Formula & Space group & Functional & Intraband plasma frequency [eV] & RMS Fermi velocity [×10⁵ m/s] & ρ·λ [×10⁻¹⁶ Ω m²] & Smallest principal plasma frequency [eV] & Maximum plasma frequency [eV] & Resistivity–mean free path product along the best axis [×10⁻¹⁶ Ω m²] \\
\hline
rubidium copper phosphide (RbCu4P2) & R-3m & r2SCAN & 3.99 & 6.77 & 22.2 & 0.22 & 4.89 & 14.8 \\
Mg-Cu compound Mg3Cu & Pnma & r2SCAN & 5.30 & 7.61 & 14.3 & 4.58 & 5.92 & 12.2 \\